F4̄3m ZnSe (110)/P4̄m2 AlInAs₂ (100) [zincblende (110)] heterojunction, fit 3
functional: r²SCAN+rVV10 with HSE06 band edges
remark: this method missed its lab check
hole barrier from ZnSe into AlInAs₂: -0.80 eV
electron barrier from AlInAs₂ into ZnSe: 0.14 eV

R3̄c Cr₂O₃ (011̄2)/R3̄m B₆O (011̄2) heterojunction
functional: r²SCAN+rVV10 with HSE06 band edges
hole barrier from Cr₂O₃ into B₆O: -1.59 eV
electron barrier from B₆O into Cr₂O₃: 0.151 eV

P4̄m2 InGaAs₂ (100) [zincblende (110)]/F4̄3m TiPtSn (100) heterojunction
functional: r²SCAN+rVV10 with HSE06 band edges
hole barrier from InGaAs₂ into TiPtSn: 0.19 eV
electron barrier from TiPtSn into InGaAs₂: -0.46 eV

I4̄2d MgGeP₂ (110)/I4̄2d AgGaS₂ (110) heterojunction
functional: r²SCAN+rVV10
remark: not checked against measurements
hole barrier from MgGeP₂ into AgGaS₂: 0.22 eV
electron barrier from AgGaS₂ into MgGeP₂: 0.33 eV